Calculated properties

zinc beryllium selenide ZnBeSe2 (space group Pmc2_1, orthorhombic)
functional: HSE06
formation energy: -0.9 eV atom⁻¹

Ti2VCN2 (space group I4mm, tetragonal)
functional: PBE
remark: doubtful: it includes the strain energy of another functional's geometry
formation energy: -1.2 eV atom⁻¹